Computed values

Calculations on DyPtBi in F-43m, no. 216 with r2SCAN yield a volume of 24.9 Å³/atom.

Calculations on a Si_Ga center in AgGaGeS4 in I-4, no. 82 with DD-RSH-CAM yield a transition level above valence band (+1/-1) of 2.85 eV and a transition level below conduction band (+1/-1) of 0.89 eV.

Calculations on ScNb3(PO4)6 in R3 (at 300 K) with r2SCAN yield a cubic forces at classical thermal displacements percent of harmonic of 13.

Calculations on the (001) surface of Mg2SnSiP4 in I-4 (ending in half a plane of P over MgSi, from the bulk band edges) with r2SCAN yield a surface electron affinity of 4.00 eV.

Calculations on CuHf4S8 in F-43m, no. 216 with r2SCAN yield an absorption of a small sphere in water (400 to 700 nm) of 9.2 μm²/μm³ and an absorption of a small sphere in water (700 to 1350 nm) of 2.4 μm²/μm³.

Calculations on HfFeAl in Amm2, no. 38 with r2SCAN yield a volume of 15.7 Å³/atom.

Calculations on CaMnSiO4 in Cmcm, no. 63 with r2SCAN+U yield a mean Bader basin volume (Ca) of 11.4 Å³, a mean Bader basin volume (Mn) of 12.1 Å³, a mean Bader basin volume (Si) of 2.8 Å³ and a mean Bader basin volume (O) of 15.1 Å³.

With r2SCAN, we obtain for Y2MgRu3 in P63/mmc, no. 194 a plasma frequency of 3.97 eV, a rms Fermi velocity of 3.81 ×10⁵ m/s, a resistivity times mean free path of 12.8 ×10⁻¹⁶ Ω m², a lowest plasma frequency of 2.92 eV, a highest plasma frequency of 4.40 eV and a resistivity times mean free path along best axis of 10.7 ×10⁻¹⁶ Ω m².

Calculations on Gd2WO6 in P2/c (at 600 K) with r2SCAN yield a median free path (heat carriers) of 19 nm, a median speed (heat carriers) of 2.6 km/s and a median lifetime (heat carriers) of 6.1 ps.

Calculations on Cu2Cr3SnS8 in R-3m, no. 166 with r2SCAN yield a magnetic moment of 0.00 μB/atom.

Calculations on CaMnCoP2 in I-4m2 with r2SCAN yield a log moment slope with log volume of 1.59 and a hydrostatic bulk modulus of 55.6 GPa.

With r2SCAN + SOC, we obtain for BaBiBSe4 in C2/m, no. 12 a valence spin splitting of 0.00 meV, a valence spin splitting coefficient α of 0.00 eV Å, a conduction spin splitting of 0.00 meV and a conduction spin splitting coefficient α of 0.00 eV Å.

With DD-RSH-CAM, we obtain for a Mg_Bi center in rhombohedral BiI3 (remark: further charges may be stable) a transition level above valence band (+1/-1) of 0.68 eV and a transition level below conduction band (+1/-1) of 2.83 eV.

Calculations on GaAl4N2P3 in I-4m2 (-0.8% biaxial strain in the (001) plane) with PBEsol yield an energy relative to the unstrained cell of 0.989 meV/atom and a mean in-plane stress, positive in tension of -1.268 GPa.

With r2SCAN, we obtain for Ti3CO2 in Fddd, no. 70 a bulk modulus of 230 GPa.

Calculations on W2O3(PO4)2 in P21/m, no. 11 with r2SCAN yield a hole mass (at 2° from [10−1]) of 5.3 m_e, a hole mass (along b) of 7.3 m_e and a hole mass (at 2° from [101]) of 11 m_e.

With r2SCAN, we obtain for CoRuP in Pnma, no. 62 an elastic constant (C11) of 390 GPa, an elastic constant (C12) of 170 GPa, an elastic constant (C13) of 193 GPa, an elastic constant (C22) of 396 GPa, an elastic constant (C23) of 173 GPa and an elastic constant (C33) of 431 GPa.

With PET-OMat-S (machine-learned potential), we obtain for PtCuAl2 in I4/mmm, no. 139 (remark: doubtful: it relaxed to a cell whose proportions differ from the given one's by over 8%) a volume of 14.0 Å³/atom.

With r2SCAN+rVV10, we obtain for MgMnSe2 in R3m, no. 160 (300 K) a lattice thermal conductivity within one 100 nm grain (a) of 6.4 W/(m K), a lattice thermal conductivity within one 100 nm grain (b) of 6.4 W/(m K) and a lattice thermal conductivity within one 100 nm grain (c) of 5.1 W/(m K).

With r2SCAN, we obtain for SrTm2S4 in Pnma, no. 62 an elastic constant (C11) of 105 GPa, an elastic constant (C12) of 37.2 GPa, an elastic constant (C13) of 42.2 GPa, an elastic constant (C22) of 139 GPa, an elastic constant (C23) of 47.0 GPa and an elastic constant (C33) of 131 GPa.

With PBEsol, we obtain for ordered Sn0.25Si0.125Ge0.625 in Cm, no. 8 (+2% (001) biaxial strain) a lowest optical phonon at the zone centre (negative if imaginary) of 46.43 cm⁻¹.

Calculations on K2CoBr2Cl4 in C2/m, no. 12 with r2SCAN+U+rVV10 yield a formation energy of -1.23 eV/atom.

Calculations on electrons in CaZrSi2O7 in C2 with r2SCAN + SOC yield a Seebeck coefficient at 300 K (doping 1e+18 per cm³) of -670 μV/K, a Seebeck coefficient at 300 K (doping 1e+19 per cm³) of -472 μV/K, a Seebeck coefficient at 300 K (doping 1e+20 per cm³) of -281 μV/K and a Seebeck coefficient at 300 K (doping 1e+21 per cm³) of -118 μV/K.

With r2SCAN+rVV10, we obtain for monoclinic TiO (001) on top of trigonal PtSe2 (0001) a work of separation of 1.43 J/m², a shortest distance across of 2.46 Å and a contact potential of -2.13 eV.